{"compound": "AlHf₃N₂", "space_group": "No. 194", "method": "r²SCAN", "remark": "metallic, and in good metals electrons carry most of the heat", "Pugh's ratio B/G": 1.38, "longitudinal speed of sound [km s⁻¹]": 5.75, "shear sound velocity [km s⁻¹]": 3.49, "mean sound velocity v_m [km s⁻¹]": 3.86, "Debye temp. [K]": 474, "κ_L,min [W m⁻¹ K⁻¹]": 1.2}
{"compound": "AlGaAs₂(001)/ScCu₂Ga interface", "method": "r²SCAN", "interfacial energy γ [J/m²]": 0.19}
{"compound": "Ba₂PdGa₇", "space_group": "No. 115", "method": "r²SCAN", "V_zz at the Ba nucleus [×10²¹ V/m²]": 1.74, "EFG asymmetry (Ba)": 0.90, "Ba NQCC (absolute value) [MHz]": 9.94, "position of the highest-frequency peak in the barium NQR spectrum [MHz]": 5.60, "V_zz at the Pd nucleus [×10²¹ V/m²]": 3.79, "EFG asymmetry (Pd)": 0.00}
{"compound": "Mg₄Pd₃", "space_group": "No. 148", "method": "r²SCAN", "stiffness coefficient c11 [GPa]": 154, "stiffness coefficient c12 [GPa]": 67.4, "stiffness coefficient c13 [GPa]": 52.2, "stiffness coefficient c33 [GPa]": 162, "stiffness coefficient c44 [GPa]": 28.3, "stiffness coefficient c14 [GPa]": -11.6}
{"compound": "Rb2AuO2", "space_group": "I4/mmm", "method": "r2SCAN+rVV10", "E_form [eV/atom]": -1.05}
{"compound": "ZnIn4P4S", "space_group": "R3m", "system": "holes", "method": "r2SCAN + spin-orbit coupling", "remark": "The undoped crystal's own electrons and holes change the coefficient by 10 μV/K or more up to 10¹⁸ per cm³ at 900 K, and the second set's often at heavier doping and lower temperature too. Those values hang on the gap, and on giving electrons and holes the same relaxation time. r2SCAN usually makes a gap too narrow. HSE06 gives these bands a gap of 1.36 eV", "max. power factor/τ (T = 300 K) [×10¹⁰ W/(m K² s)]": 5.7, "max. power factor/τ (T = 600 K) [×10¹⁰ W/(m K² s)]": 13, "max. power factor/τ (T = 900 K) [×10¹⁰ W/(m K² s)]": 20}
{"compound": "La₃Rh₃Sn", "space_group": "No. 63", "method": "r²SCAN", "distance between the nearest rhodium and tin atoms [Å]": 2.75, "distance between the nearest lanthanum and rhodium atoms [Å]": 2.77}
{"compound": "CaF2", "space_group": "Fm-3m", "system": "O on F's site", "method": "PBE0", "(0/-1) acceptor level above the valence band [eV]": 4.60}
{"compound": "SrMgAuAg", "space_group": "No. 160", "system": "(112̄0) slab, 14.0 Å thick film", "method": "r2SCAN+SOC", "D(E) averaged from about 0.2 eV below to about 0.2 eV above E_F [states/eV per atom]": 0.450}
{"compound": "Ge(SeO₃)₂", "space_group": "No. 14", "system": "F substituting for O (FO), at (0.29, 0.71, 0.59), Wyckoff 4e, for the growth condition that minimizes the defect's E_f", "method": "r2SCAN with HSE06 band edges", "formation energy E_f of the defect with charge +1 for a Fermi level at the top of the valence band [eV]": -1.76, "formation energy E_f of the defect with charge 0 for a Fermi level at the top of the valence band [eV]": 0.93, "formation energy E_f of the defect with charge -1 for a Fermi level at the top of the valence band [eV]": 5.12}
{"compound": "HgP₂", "space_group": "No. 160", "method": "r²SCAN", "ordinary refractive index": 4.434, "refractive index for polarisation parallel to the c-axis": 3.322}
{"compound": "protactinium tetrachloride (PaCl₄)", "space_group": "No. 141", "system": "(100) slab, top layer Cl, then PaCl₂", "method": "r2SCAN+rVV10", "surface energy per unit area [J/m²]": 0.34}
{"compound": "PdSb2O6", "space_group": "P321", "method": "r²SCAN", "Pd-4d N(E_F) per eV per Pd atom": 0.53, "Sb-5s N(E_F) per eV per Sb atom": 0.013, "Sb-5p N(E_F) per eV per Sb atom": 0.008, "O-2p N(E_F) per eV per O atom": 0.097}
{"compound": "BaCaAu₂P₂", "space_group": "No. 164", "method": "PET-OMAD-S (machine-learned potential)", "E_form [eV/atom]": -0.92}
{"compound": "Ca₂AuN", "space_group": "No. 63", "method": "r²SCAN", "electronic density of states N(E_F) with SO coupling [per eV per atom]": 0.07}
{"compound": "Cu₂AuF₆", "space_group": "No. 15", "method": "r2SCAN+U", "E_form [eV/atom]": -1.48}